{"formula": "Ag₂HgGeS₄ (001)", "sg": "I4̄2m", "case": "terminated by half a plane of Ag over 2 S, from the bulk band edges", "xc": "r2SCAN", "conduction band minimum below the vacuum level [eV]": 4.7}
{"formula": "MgCd3S3Se", "sg": "P3m1", "case": "+2.4% biaxial strain in the (0001) plane, other dimensions held", "xc": "r2SCAN", "E_strain [meV/atom]": 11.38, "mean in-plane stress (negative in compression) [GPa]": 2.826}